First-principles data

formula  space group  case  method  remark  result
Ti6Al2N  I4/mmm  -  r2SCAN  -  L* (CIELAB colour) 75; color coordinate a* 0.00; b* value -8; chroma (C*$_{ab}$) 8
orthorhombic cesium magnesium hydride (Cs$_{4}$Mg$_{3}$H$_{10}$)  #64  V$_{\mathrm{Mg}}$ center, 8f lattice site located at 0, 0.12, 0.84  r2SCAN with HSE06 band edges  -  trap level E$_{t}$ − E$_{v}$ (0/2+) 1.94 eV; trap depth E$_{c}$ − E$_{t}$ (0/2+) 2.33 eV; trap level E$_{t}$ − E$_{v}$ (2-/0) 3.01 eV; trap depth E$_{c}$ − E$_{t}$ (2-/0) 1.26 eV
tetragonal Ag$_{3}$SbSe$_{4}$  #121  electrons  r2SCAN + SOC  The undoped crystal's own electrons and holes change the coefficient by 10 μV/K or more up to 10¹⁸ per cm³ at 300 K, up to 10¹⁹ at 600 K and up to 10²⁰ at 900 K, and the second set's often at heavier doping and lower temperature too. Those values hang on the gap, and on giving electrons and holes the same relaxation time. r2SCAN can close a real gap. HSE06 gives these bands a gap of 0.45 eV  Seebeck coefficient at 900 K and a carrier concentration of 1e+18 cm⁻³ -38 μV/K; Seebeck coefficient at 900 K and a carrier concentration of 1e+19 cm⁻³ -63 μV/K; Seebeck coefficient at 900 K and a carrier concentration of 1e+20 cm⁻³ -141 μV/K
LaCr2C2  Fddd  -  r2SCAN  -  volume per atom 13.3 Å³ per atom